DFT results

Task: estimate the r2SCAN+U result for Fe6O7F5 in C2, No. 5.
Answer: elastic tensor component C46 23.5 GPa

Q: What does DFT-r2SCAN give for Ti2Ni2GeSb in I-42d, No. 122 (at 600 K) (remark: metallic, and in good metals electrons carry most of the heat; the lattice part leaves out scattering by electrons, so may be too high)?
A: The κL along a in a single 100 nm grain is 3.6 W m⁻¹ K⁻¹, the phonon thermal conductivity in the b direction inside one 100 nm grain is 3.6 W m⁻¹ K⁻¹ and the lattice thermal conductivity κL of an individual 100 nm crystallite along the c axis is 3.4 W m⁻¹ K⁻¹.

Q: What does r2SCAN+U give for Li2CrTiO4 in Pnma?
A: The electric field gradient (EFG) Vzz at chromium nuclei is -0.82 ×10²¹ V/m², the (Vxx − Vyy)/Vzz at the Cr site is 0.15, the Cr NQCC (absolute value) is 2.97 MHz, the max. NQR freq. (Cr) is 1.49 MHz, the electric field gradient (EFG) Vzz at titanium nuclei is 5.80 ×10²¹ V/m² and the (Vxx − Vyy)/Vzz at the Ti site is 0.23.

Q: What does r2SCAN with spin–orbit coupling give for electrons in (NH4)2SrFe(CN)6 in P21/c, No. 14 (remark: The electrons are so heavy that they may hop rather than move in bands, which the calculation assumes)?
A: The Seebeck coefficient at 900 K and a carrier concentration of 1e+18 cm⁻³ is -792 μV K⁻¹, the Seebeck coefficient at 900 K and a carrier concentration of 1e+19 cm⁻³ is -593 μV K⁻¹, the Seebeck coefficient at 900 K and a carrier concentration of 1e+20 cm⁻³ is -394 μV K⁻¹ and the Seebeck coefficient at 900 K and a carrier concentration of 1e+21 cm⁻³ is -194 μV K⁻¹.

Q: What does DFT-PBEsol give for La3Pd2 in I4/mmm, No. 139?
A: The density is 8.250 g/cm³, the mean nearest-neighbour (NN) spacing is 3.087 Å, the lattice parameter a is 3.690 Å, the c-axis length is 18.61 Å and the average distance from the Pd site to its 8 nearest neighbors is 3.125 Å.

Q: What does DFT-r2SCAN give for YScZn4 in P6/mmm?
A: The mean atoms-in-molecules (AIM) basin volume for Y is 17.0 Å3, the mean atoms-in-molecules (AIM) basin volume for Sc is 11.6 Å3 and the mean atoms-in-molecules (AIM) basin volume for Zn is 20.7 Å3.

Q: What does r2SCAN+U give for MgCo3P8O24 in C2, No. 5?
A: The shear modulus is 42.0 GPa, the modulus of elasticity in tension is 105 GPa, the lateral contraction ratio ν is 0.25, the density is 3.23 g/cm³, the hydrostatic bulk modulus is 67.9 GPa and the universal anisotropy factor AU is 0.56.

Q: What does DFT-r2SCAN give for Ta14WSn in Cmmm, No. 65?
A: The interband ε2 at 0.5 eV is 101, the interband ε2 at 0.75 eV is 55, the interband ε2 at 1 eV is 39, the interband ε2 at 1.25 eV is 28, the interband ε2 at 1.5 eV is 23 and the interband ε2 at 2 eV is 17.

Task: estimate the DFT-r2SCAN result for Pt6Cu5Sn in Immm.
Answer: lightness (L*) 80, CIELAB a* (+ red, − green) 1, CIE b* -1 and C*ab 1

Task: estimate the r2SCAN+rVV10 result for Na2Ca(O2)2 in Immm, No. 71.
Answer: magnetization M 0.0 μB/atom

Task: estimate the DFT-HSE06 result for Bi on Pb's site in Pb2ZrTiO6 in R3m (site 3a at 0 0 0.5).
Answer: ZPL energy for hole capture by the 0 charge state 3.20 eV, average phonon energy for hole capture in charge state 0 79 meV and emission peak energy for radiative hole capture in charge state 0 2.23 eV

Task: estimate the DFT-r2SCAN result for CaRhSi3 in I4mm, No. 107.
Answer: Ca 3d contribution to N(EF) in states per eV per Ca atom 0.24, Rh 4d contribution to N(EF) in states per eV per Rh atom 0.35 and Si 3p contribution to N(EF) in states per eV per Si atom 0.29

Task: estimate the DFT-r2SCAN result for TiMoSi2 in C2/m, No. 12.
Answer: average distance from the Mo site to its 12 nearest neighbors 2.756 Å

Q: What does DFT-r2SCAN give for Cs2AgIrF6 in Fm-3m?
A: The volume is 18 Å3/atom.

Task: estimate the r2SCAN and r2SCAN+rVV10 result for PbSnTe2 in R3m, No. 160 (remark: signs depend on the cell's orientation).
Answer: electronic contribution to the Pockels coefficient r33 -6.13 pm/V, electronic contribution to the Pockels coefficient r51 -0.98 pm/V, electronic contribution to the Pockels coefficient r13 -1.16 pm/V and electronic contribution to the Pockels coefficient r22 0.91 pm/V

Task: estimate the DFT-r2SCAN result for Ag2NiTi2S6 in P-31m, No. 162.
Answer: elastic tensor component C11 128 GPa, elastic tensor component C12 54.7 GPa, elastic tensor component C13 41.5 GPa, elastic tensor component C33 99.1 GPa, elastic tensor component C44 7.0 GPa and elastic tensor component C15 -3.5 GPa

Q: What does DFT-r2SCAN give for Y6RhO12 in R-3, No. 148 (at 300 K)?
A: The cubic-to-harmonic force ratio in percent at classical thermal displacements is 15, the 100 × τ_4ph⁻¹/τ_total⁻¹ for heat-carrying modes is 8 and the Wigner coherence term as a percentage of total κL is 12.

Q: What does DFT-r2SCAN give for YCo6Si6 in P6/mmm, No. 191?
A: The density of states at the Fermi level is 0.28 per eV per atom.

Q: What does DFT-HSE06 give for ordered In0.5Ga0.5Se0.5S0.5 in P3m1, No. 156?
A: The calculated band gap of the monolayer is 2.23 eV.

Task: estimate the PET-OMAD-S+D3(BJ) (machine-learned potential) result for a sheet of Li2PdI6 in P-31m, No. 162 (1 layer).
Answer: cleavage energy 0.4 J m⁻²

Q: What does r2SCAN+rVV10 give for Ni2Si(100) on top of Ti(0001)?
A: The W_sep is 4.80 J m⁻², the smallest cross-interface atomic separation is 2.32 Å and the Φ(Ni2Si) − Φ(Ti) is -0.0883 eV.

Q: What does DFT-r2SCAN give for phenakite-type Li2MoO4?
A: The electric field gradient (EFG) Vzz at molybdenum nuclei is 2.77 ×10²¹ V/m², the (Vxx − Vyy)/Vzz at the Mo site is 0.70, the Mo NQCC (absolute value) is 1.47 MHz and the max. NQR freq. (Mo) is 0.409 MHz.

Task: estimate the DFT-r2SCAN result for Zn3BN3 in P21/c, No. 14.
Answer: density 5.54 g/cm³, formation energy ΔEcp relative to the most competing phases 208 meV atom⁻¹ and cohesive energy 3.77 eV per atom

Task: estimate the DFT-HSE06 result for Sc6Bi2SbS3 in C2/m, No. 12.
Answer: calculated band gap 0.0 eV